| formula | symmetry | case | method | remark | result | experiment |
|---|---|---|---|---|---|---|
| rhombohedral InAu3Sc4 | R-3m | +2% isotropic strain within the (10-10) plane | DFT-PBEsol | - | lowest optical phonon at the zone centre (negative if imaginary) 12.77 cm⁻¹ | - |
| 1L-BiOCl/1L-PtTeSe | - | - | r²SCAN+rVV10 with HSE06 band edges | - | electron barrier from the lower sheet into the upper -0.125 eV | - |
| hexagonal InZn2Pd | P63/mmc | - | DFT-r2SCAN | - | quadrupole coupling size (Zn) 11.3 MHz; highest NQR line (Zn) 3.38 MHz; field gradient Vzz (In) 25.7 ×10²¹ V/m²; field gradient's asymmetry (In) 0.00; quadrupole coupling size (In) 479 MHz; highest NQR line (In) 79.8 MHz | - |
| monoclinic In2Co2Y3La | Cm | ε_biax = +2% in the (001) plane, all other strains zero | DFT-PBEsol | - | density of states within about 0.2 eV of the Fermi level 0.745 states/eV per atom; energy relative to the unstrained cell 7.367 meV/atom; mean in-plane stress, positive in tension 2.482 GPa | - |
| tetragonal Ba2Te3 | I41/amd | - | r²SCAN+rVV10 | - | unscreened plasma energy of free electrons 3.12 eV; least unscreened plasma energy over polarisations 0.66 eV; lowest plasmon 1.98 eV; width of clear window above plasmon 1.04 eV; sunlight absorbed by an opaque piece 58 %; daylight through a 10 nm film 92 % | - |
| WMo3S8 | P-6m2 | neutral Mo vacancy (site 2 of 2), 48-atom cell, from the pure elements | HSE06+D3(BJ) | doubtful: it includes the strain energy of another functional's geometry | formation energy 8.10 eV | - |
| orthorhombic Mn3As | Cmcm | - | DFT-r2SCAN | - | mean Bader charge (Mn) 0.43 e; mean Bader charge (As) -1.30 e | - |
| triclinic C13H12N4O7 | P-1 | - | r²SCAN+rVV10 | - | calculated band gap 2.05 eV | - |
| monoclinic AsS2 | C2/m | - | r²SCAN+rVV10 | - | electron mass (along b) 0.28 m_e; electron mass (at 9° from a) 0.50 m_e; electron mass (at 9° from the normal to the ab plane) 2.6 m_e | - |
| trigonal Ga2Cu2MgY | P-3m1 | - | DFT-r2SCAN | - | unscreened plasma energy of free electrons 5.71 eV; least unscreened plasma energy over polarisations 4.79 eV; lowest plasmon 13.79 eV; plasmonic quality −ε1/ε2 at 633 nm 0.53; sunlight absorbed by an opaque piece 36 %; daylight through a 10 nm film 38 % | - |
| tetragonal Pd2Rh2Sr5Ge4H5F | I-4m2 | - | DFT-PBEsol | - | volume 17.6 Å³ per atom | - |
| orthorhombic GaRh5Y5 | Cmcm | - | DFT-r2SCAN | - | plasma frequency 2.56 eV; rms Fermi velocity 3.20 ×10⁵ m/s; resistivity times mean free path 26.3 ×10⁻¹⁶ Ω m²; lowest plasma frequency 1.88 eV; highest plasma frequency 3.22 eV; resistivity times mean free path along best axis 17.4 ×10⁻¹⁶ Ω m² | - |
| monoclinic Au2RhCa8 | C2/m | - | DFT-r2SCAN | metallic, and in good metals electrons carry most of the heat | bulk over shear modulus 2.42; longitudinal sound speed 3.14 km/s; transverse sound speed 1.62 km/s; mean sound speed 1.82 km/s; Debye temperature 169 K; minimum lattice thermal conductivity 0.35 W/(m K) | - |
| rhombohedral Al2Ga3N4P | R3m | +0.5% isotropic strain within the (10-10) plane | v2-sregTM | - | density of states within about 0.2 eV of the Fermi level 0.070 states/eV per atom | - |
| tetragonal TaCuAg2Te4 | P-42m | - | DFT-r2SCAN | - | mean electron effective mass 1.03 electron masses | - |
| tetragonal Co2YBGe | I4mm | - | DFT-PBEsol | - | elastic constant C33 158.1 GPa; elastic constant C44 123.2 GPa; Drude plasma energy (mean over directions) 4.611 eV; Drude plasma energy (in the basal plane) 3.618 eV; Drude plasma energy (along c) 6.132 eV; resistivity times mean free path, ρλ (mean over directions) 11.61 10⁻¹⁶ Ω m² | - |
| ferroelectric orthorhombic hafnium(IV) oxide | - | nearest-neighbor Sr_{Hf}–Vac_{O} pair | DFT-HSE06 | the host may rearrange around Sr_Hf–v_O(+2) | metastable transition level above valence band (+2/+1) 0.68 eV; metastable transition level below conduction band (+2/+1) 5.40 eV | - |
| MnTi2O4 | I41/a | - | r²SCAN+U | - | energy above hull 0.0 meV/atom; density 4.38 g/cm³ | MnTi2O4 (spinel, Fd-3m): density = 4.37 g/cm³ (pycnometry) |
| tetragonal TlKH2Cl4 | I422 | - | DFT-r2SCAN | - | volume 24.1 Å³ per atom | - |
| orthorhombic ScBiO4 | Cmmm | - | DFT-HSE06 | - | calculated band gap 1.73 eV | - |
| stannite HgCu2GeS4 | I-42m | +2.25% shear, axes [001] and [110] | DFT-r2SCAN | - | lowest optical phonon at the zone centre (negative if imaginary) 44.43 cm⁻¹ | - |
| triclinic C26H24CoN2O12 | P-1 | - | r²SCAN+rVV10 | - | bulk modulus 22 GPa | - |
| orthorhombic platinum monosilicide | - | dilute Sn solute | DFT-r2SCAN | it replaces Si | heat of solution at saturation 0.69 eV; change of volume 8.3 Å³ per solute atom | - |
| Zr-doped La2O3 glass (21 cation % Zr) | - | - | r²SCAN+rVV10 | a learned potential made the glass | density 6.00 g/cm³ | - |
| trigonal RuNb2 | P-3m1 | at a pressure of 4 GPa | DFT-PBEsol | - | lowest optical phonon at the zone centre (negative if imaginary) 171.2 cm⁻¹ | - |
| tetragonal Zn2PbMg2Te5 | I-4m2 | - | DFT-HSE06 | - | formation energy -0.67 eV per atom | - |
| Ba3Fe2O5Te | P4/mmm | at 300 K | DFT-r2SCAN | - | median free path (heat carriers) 12 nm; median speed (heat carriers) 2.5 km/s; median lifetime (heat carriers) 6.2 ps | - |
| C16 Zr2Ni | I4/mcm | - | vdW-DF-cx | - | bulk modulus 129 GPa | bulk modulus = 119 GPa (CuAl2 type (C16), extrapolated to 0 K) |
| triclinic C8H14N2O2 | P-1 | - | r²SCAN+rVV10 | - | energy above hull 198 meV/atom; cohesive energy 4.43 eV/atom; density 1.37 g/cm³ | - |
| monoclinic Nb2PdO6 | C2/m | - | PET-OMat-S (machine-learned potential) | - | volume 13.1 Å³ per atom | - |
| Zr2Ni2GeSb | I-42d | - | SOGGA11 | doubtful: it includes the strain energy of another functional's geometry | formation energy -0.83 eV per atom | - |
| tetragonal GaZn3Ni8Co4 | P4/mmm | - | PBEsol+DMFT at 600 K with a fixed double counting | - | magnetic ions' share of the states at the poorer edge of the gap by DMFT, taken as 0 if there is no gap or a wide band sets it 0.00 %; mean lasting moment of the Co atoms by DMFT 1.20 μB | - |